| Crystal | Symmetry | Functional | Cell volume [Å³] | Number of formula units Z |
|---|---|---|---|---|
| Al4PAs2Sb | P-42m, no. 111 | PBEsol | 190.0 | 1 |